Y₂CoPtB (P4/mmm) by DFT (PBEsol) => unit cell volume 89.61 Å³, number of atoms in the cell 5
Ni3Zn3Ga (R-3m) by MACE-MPA-0 (machine-learned potential) => unit cell volume (hexagonal axes, Z = 3) 283.4 Å³
CeScSb₂ (R3̄m) by r2SCAN meta-GGA => unit cell volume (hexagonal axes, Z = 3) 354.7 Å³
Ru₂PtNiSi₄ (Pm) by DFT (PBE) => unit cell volume 109.4 Å³, number of formula units Z 1
VCo₂Ge (Fm3̄m) by r2SCAN meta-GGA => unit cell volume (Z = 4) 187.5 Å³
AlVW2O8 (P2/c) by r²SCAN+U => unit cell volume 249.8 Å³, number of formula units Z 2
AuInSTe (I2₁2₁2₁) by DFT (PBEsol) => unit cell volume 444.2 Å³, number of atoms in the cell 16
Pd3Al (I4/mcm) by r2SCAN meta-GGA => unit cell volume 232.9 Å³, number of atoms in the cell 16
GaAl₂PAs₂ (P3m1) by PET-OMAD-S (machine-learned potential) => unit cell volume 131.9 Å³, number of atoms in the cell 6
CePtSn (Pnma) by DFT (PBEsol) => unit cell volume 264.8 Å³, number of atoms in the cell 12
Mg16B144PN15 (R3m) by r2SCAN meta-GGA => unit cell volume (hexagonal axes) 4198 Å³, number of formula units Z 3
In (I4/mmm) by PET-OMAD-S (machine-learned potential) (remark: doubtful: it relaxed to a cell whose proportions differ from the given one's by over 8%) => unit cell volume 51.19 Å³, number of atoms in the cell 2
Ti₃MoAlCo (Amm2) by DFT (PBEsol) => unit cell volume (Z = 4) 349.9 Å³, volume per atom 14.58 Å³
PdPb₄ (Ccce) by PET-MAD-S 1.6 (machine-learned potential) => unit cell volume 559.9 Å³, number of atoms in the cell 20
RbNaGe₂H₆ (Pm) by DFT-LDA => unit cell volume 145.3 Å³, number of formula units Z 1
GaS (Cmcm) by PET-OMat-S+D3(BJ) (machine-learned potential) => unit cell volume (Z = 8) 343.4 Å³